PbCdSnTe₃ (space group P3m1, trigonal) was studied in DFT (PBEsol), where its density of states within about 0.2 eV of the Fermi energy equals 0.103 states/eV per atom. Within r2SCAN meta-GGA, YMnSiN (space group P4/nmm, tetragonal) is found to have a density of states within about 0.2 eV of the Fermi energy of 0.408 states/eV per atom, a spin polarization near the Fermi level of 22.76 % and a largest local spin magnetic moment μ_spin of 2.005 Bohr magnetons. Within DFT (PBEsol), Y₃ZnCu₂ (space group P4/mmm, tetragonal) is found to have a density of states within about 0.2 eV of the Fermi energy of 0.696 states/eV per atom, a Hill shear modulus of 37.87 GPa, a Hill Young's modulus E_H of 97.17 GPa, a C11 of 117.4 GPa, a C12 of 53.73 GPa and a C13 of 53.59 GPa. TiNiSi (space group C2/m, monoclinic) was studied in DFT (PBEsol), where its density of states within about 0.2 eV of the Fermi energy equals 0.738 states/eV per atom, its Hill shear modulus equals 73.92 GPa, its Hill Young's modulus E_H equals 195.2 GPa, its Drude plasma energy ħω_p averaged over directions equals 3.287 eV, its ρ_0λ averaged over transport directions equals 12.62 10⁻¹⁶ Ω m² and its Poisson's ratio from the Hill-averaged bulk and shear moduli equals 0.320. NiGaAl (space group F-43m, cubic) was studied in HISS, where its density of states within about 0.2 eV of the Fermi energy equals 0.306 states/eV per atom and its average electron speed at the Fermi level equals 12.87 10⁵ m/s. CoNiSi2 (space group Pmn21) was studied in HSE06 hybrid DFT, where its density of states within about 0.2 eV of the Fermi energy equals 0.160 states/eV per atom. Ti₂CN (space group P6₃/mmc, hexagonal) was studied in rSCAN, where its density of states within about 0.2 eV of the Fermi energy equals 0.375 states/eV per atom. Within DFT-LDA, CoPd₄Zn (space group P4/mmm, tetragonal) (at a pressure of 6 GPa) is found to have a density of states within about 0.2 eV of the Fermi energy of 0.734 states/eV per atom, a spin polarization near the Fermi level of -50.18 %, a largest local spin magnetic moment μ_spin of 1.969 Bohr magnetons, a magnetocrystalline anisotropy K per atom (K > 0 for an easy axis) of -0.060 meV per atom, a K_MCA (> 0 for an easy axis) of -0.748 MJ/m³ and an orbital moment of the most magnetic element of 0.073 Bohr magnetons. FeCoNi (space group Amm2) (on the lattice of FePtNi) was studied in DFT (PBEsol), where its density of states within about 0.2 eV of the Fermi energy equals 1.066 states/eV per atom, its spin polarization near the Fermi level equals -68.35 % and its largest local spin magnetic moment μ_spin equals 2.824 Bohr magnetons. Within r2SCAN meta-GGA, InAuAs₂ (space group C2/m, monoclinic) ((001) plane strained biaxially by +0.8%) is found to have a density of states within about 0.2 eV of the Fermi energy of 0.225 states/eV per atom, an average electron speed at the Fermi level of 9.125 10⁵ m/s, a strain energy E_s of 1.035 meV per atom and a half-trace of the in-plane stress tensor (compression negative) of 0.973 GPa. Y₂CuNi (space group P4/mmm, tetragonal) was studied in DFT (PBEsol), where its density of states within about 0.2 eV of the Fermi energy equals 0.727 states/eV per atom, its Hill shear modulus equals 35.14 GPa, its Hill Young's modulus E_H equals 92.64 GPa, its C11 equals 133.9 GPa, its C12 equals 60.97 GPa and its C13 equals 61.16 GPa. Within DFT (PBEsol), MgSc2Ir (space group P4/mmm) is found to have a density of states within about 0.2 eV of the Fermi energy of 0.628 states/eV per atom, a Drude plasma energy ħω_p averaged over directions of 4.312 eV, an unscreened plasma energy in the basal plane of 4.074 eV, a Drude ħω_p (c-axis component) of 4.752 eV, a ρ_0λ averaged over transport directions of 13.63 10⁻¹⁶ Ω m² and an in-plane ρ_0 × λ (⊥ c) of 14.48 10⁻¹⁶ Ω m². Within mBEEF, Cu₂SbTe (space group P-6m2, hexagonal) is found to have a density of states within about 0.2 eV of the Fermi energy of 0.425 states/eV per atom. NbNi₃ (space group Pmmn, orthorhombic) was studied in HSE06 hybrid DFT, where its density of states within about 0.2 eV of the Fermi energy equals 0.399 states/eV per atom. Within LDA (VWN), MgMnCoPt (space group F-43m, cubic) is found to have a density of states within about 0.2 eV of the Fermi energy of 0.690 states/eV per atom, an average electron speed at the Fermi level of 2.264 10⁵ m/s, a spin polarization near the Fermi level of 6.22 % and a largest local spin magnetic moment μ_spin of 3.204 Bohr magnetons. Within r²SCAN+D3(BJ), Ta₃NbW₂Ag₂ (space group Pmm2, orthorhombic) (at a pressure of 3 GPa) is found to have a density of states within about 0.2 eV of the Fermi energy of 0.785 states/eV per atom. Within rev-vdW-DF2, La₄PAsSb₂ (space group P2/m, monoclinic) is found to have a density of states within about 0.2 eV of the Fermi energy of 0.139 states/eV per atom. Within DFT (PBEsol), La2Pd (space group R-3m) is found to have a density of states within about 0.2 eV of the Fermi energy of 1.235 states/eV per atom and an average electron speed at the Fermi level of 3.620 10⁵ m/s. Within OFR2, AgTi₂As₃ (space group P-4m2, tetragonal) is found to have a density of states within about 0.2 eV of the Fermi energy of 0.492 states/eV per atom. Within vdW-DF-cx, Cd₃SnS₂Se₂ (space group Cmmm, orthorhombic) (lattice parameters set to Pb₃SnS₂Se₂ values) is found to have a density of states within about 0.2 eV of the Fermi energy of 0.163 states/eV per atom. Cu₃AgIn (space group Cm, monoclinic) (at a pressure of 20 GPa) was studied in r2SCAN meta-GGA, where its density of states within about 0.2 eV of the Fermi energy equals 0.257 states/eV per atom. Within HSE06 hybrid DFT, SrZn₂GaGe (space group Imm2, orthorhombic) is found to have a density of states within about 0.2 eV of the Fermi energy of 0.170 states/eV per atom. SrPd (space group R-3m) was studied in vdW-DF-C09, where its density of states within about 0.2 eV of the Fermi energy equals 0.764 states/eV per atom. The (100) surface of Pt₂Cu₅Ge (space group Pbam, orthorhombic) (5.2 Å thick layer) was studied in HSE06 hybrid DFT (remark: doubtful), where its density of states within about 0.2 eV of the Fermi energy equals 0.268 states/eV per atom. BaSnBi₂ (space group Cmcm, orthorhombic) (+3% biaxial strain in (100), no Poisson relaxation) was studied in DFT (PBEsol), where its density of states within about 0.2 eV of the Fermi energy equals 0.472 states/eV per atom, its strain energy E_s equals 14.63 meV per atom and its half-trace of the in-plane stress tensor (compression negative) equals 2.300 GPa. Within DFT (PBEsol), NiPo (space group P6₃/mmc, hexagonal) is found to have a density of states within about 0.2 eV of the Fermi energy of 0.575 states/eV per atom, an average electron speed at the Fermi level of 5.584 10⁵ m/s, a Hill shear modulus of 37.41 GPa, a Hill Young's modulus E_H of 100.3 GPa, a C11 of 155.4 GPa and a C12 of 86.22 GPa. Within rSCAN, WC-type MoP ((11-20) plane strained biaxially by +3%) is found to have a density of states within about 0.2 eV of the Fermi energy of 0.397 states/eV per atom and an average electron speed at the Fermi level of 6.131 10⁵ m/s. Within DFT (PBEsol), Au₂AgAl (space group Cmmm, orthorhombic) is found to have a density of states within about 0.2 eV of the Fermi energy of 0.267 states/eV per atom, an average electron speed at the Fermi level of 10.48 10⁵ m/s, a Hill shear modulus of 24.88 GPa, a Hill Young's modulus E_H of 70.55 GPa, a Drude plasma energy ħω_p averaged over directions of 7.577 eV and a ρ_0λ averaged over transport directions of 9.907 10⁻¹⁶ Ω m². Within DFT-LDA, MnFeGe (space group P6₃/mmc, hexagonal) (at a pressure of 3 GPa) is found to have a density of states within about 0.2 eV of the Fermi energy of 0.772 states/eV per atom, a spin polarization near the Fermi level of 2.02 % and a largest local spin magnetic moment μ_spin of 2.103 Bohr magnetons. BaZnCd₆ (space group P4/mmm, tetragonal) (+2% biaxial strain in (110), no Poisson relaxation) was studied in DFT (PBEsol), where its density of states within about 0.2 eV of the Fermi energy equals 0.482 states/eV per atom, its strain energy E_s equals 6.328 meV per atom and its half-trace of the in-plane stress tensor (compression negative) equals 1.908 GPa. Within HSE12s, Ti5Ru3 (space group P4/mmm) (+1.6% biaxial strain in the (100) plane) is found to have a density of states within about 0.2 eV of the Fermi energy of 0.577 states/eV per atom. Within DFT-LDA, the (100) surface of UAsS (space group P4/nmm) (9.5 Å film) is found to have a density of states within about 0.2 eV of the Fermi energy of 1.994 states/eV per atom, a spin polarization near the Fermi level of 80.65 % and a largest local spin magnetic moment μ_spin of 1.919 Bohr magnetons.